Computed values

InGa5NPSb4 (Pmm2, #25) by GGA-PBEsol => transverse elastic wave velocity in the polycrystal 2.438 km s⁻¹, Debye temperature from elastic constants 278.9 K
CaAl2S4 (I422, #97) by GGA-PBEsol => formation energy from the elements -1.4 eV per atom
C10H18N8NiO2 (P-1, #2) by r2SCAN+rVV10 => Vzz(Ni) 9.26 ×10²¹ V/m², (Vxx − Vyy)/Vzz at the Ni site 0.86, abs(CQ) for Ni 36.3 MHz, highest zero-field quadrupole resonance frequency of the Ni nuclei 20.3 MHz, Vzz(O) -21.2 ×10²¹ V/m², (Vxx − Vyy)/Vzz at the O site 0.68
Sc3CoSn (P63/mmc, #194) by r²SCAN => number of electrons in occupied 5p states per Sn atom 3.5, normalized first moment of the occupied Sn 5p projected density of states about EF -2.36 eV